First-principles data

C12H4F4Cl2O2 [P-1, #2]
functional: r2SCAN+D3(BJ)-ATM
hole mass (harmonic mean over directions): 2.250 m_e